crystal & space group & functional & depth of the self-trapped hole's level [eV] & hole self-trapping energy [eV] \\
\hline
cristobalite-type boron arsenate & I$\bar{4}$ & r²SCAN & 2.34 & 0.912 \\